First-principles data

ReB (#194)
functional: DFT (r2SCAN)
crystal density: 15.61 g/cm³
atomization energy per atom: 6.81 eV/atom
density of states at the Fermi level: 0.538 per eV per atom

non-crystalline (Al2O3)0.587(SrO)0.413
functional: r²SCAN+rVV10
remark: a learned potential made the glass
volumetric mass density: 3.44 g/cm³

delafossite CuInO2 (R-3m)
functional: DFT (PBEsol)
crystal density: 6.381 g/cm³
average nearest-neighbour interatomic distance: 1.915 Å
average bond length from In to its 6 closest atoms: 2.185 Å

RuSb7Te16F48 (P1)
functional: r²SCAN+rVV10
crystal density: 4.90 g/cm³
decomposition energy ΔEd (compound minus competing phases): 94 meV atom⁻¹
atomization energy per atom: 3.48 eV/atom

CuInZrTe4 (#129)
functional: r²SCAN+rVV10
crystal density: 7.26 g/cm³
decomposition energy ΔEd (compound minus competing phases): 279 meV atom⁻¹
atomization energy per atom: 3.62 eV/atom
density of states at the Fermi level: 0.53 per eV per atom

ZrNb2Si2C5 (#160)
functional: DFT (r2SCAN)
crystal density: 4.976 g/cm³
average nearest-neighbour interatomic distance: 1.979 Å
lattice parameter along the a axis: 3.296 Å
cell length c: 41.85 Å
average nearest-neighbor distance at the 4-coordinate Zr site: 2.150 Å

hcp magnesium (#194)
functional: r²SCAN+rVV10
crystal density: 1.80 g/cm³
decomposition energy ΔEd (compound minus competing phases): -1 meV atom⁻¹
atomization energy per atom: 1.82 eV/atom
density of states at the Fermi level: 0.36 per eV per atom
experiment: density 1.74 g/cm³ (hex), cohesive energy 35.6 kcal/mol (298 K)

TiWS4 (#194)
functional: DFT (r2SCAN)
crystal density: 5.12 g/cm³
decomposition energy ΔEd (compound minus competing phases): 37 meV atom⁻¹
atomization energy per atom: 5.24 eV/atom
density of states at the Fermi level: 0.14 per eV per atom